DFT results

Calculations on MnIn2F5 in Pbcn, no. 60 with r2SCAN+U yield a number of 3d electrons per manganese atom in filled states of 5.1, an occupied Mn 3d band centre relative to E_F of -4.20 eV, a number of 5s electrons per indium atom in filled states of 1.2, an occupied In 5s band centre relative to E_F of -4.08 eV, a number of 5p electrons per indium atom in filled states of 0.7 and an occupied In 5p band centre relative to E_F of -5.34 eV. Calculations on TiPd4Ge3 in I4/mmm, no. 139 with HSE06 yield a frequency of the lowest Γ-point optical mode (negative values denote imaginary frequencies) of -31.26 cm⁻¹.